Computed values

rhombohedral GaInO$_3$ [No. 161] by SevenNet-0 (machine-learned potential) => unit-cell volume (hexagonal axes, Z = 6) 345.5 Å³